Simulation summary

rhombohedral Pt3Cu2 intermetallic (R-3m) was studied in r2SCAN meta-GGA, where its R at λ = 450 nm equals 62 %, its R at λ = 550 nm equals 66 %, its R at λ = 633 nm equals 71 % and its R at λ = 650 nm equals 72 %.

Within r2SCAN+rVV10, orthorhombic cesium potassium tin chloride (CsK2Sn2Cl7) (Imm2) is found to have an average electron effective mass of 0.55 m0.